DFT results

crystal & space group & functional & electron band mass [m0] \\
\hline
Zn4BeTe5 & I-4, #82 & DFT (LDA) & 0.10 \\
NH4MgPO4·6H2O & Pmn21, #31 & r2SCAN+rVV10 & 0.52 \\
HfGe2SiO8 & Pmmn & GAM & 0.32 \\
Y2Ca2O4IBr & P4mm, #99 & DFT (PBEsol) & 0.46 \\
Li3CrH7 & Cm & DFT (r2SCAN) & 2.30 \\
CsDySnBr6 & P312 & r2SCAN+rVV10 & 1.50 \\
Y2TbNa3Te6 & C2/m, #12 & r2SCAN+rVV10 & 0.46 \\
Rb3Am(PO4)2 & P-3m1 & DFT (r2SCAN) & 47.00 \\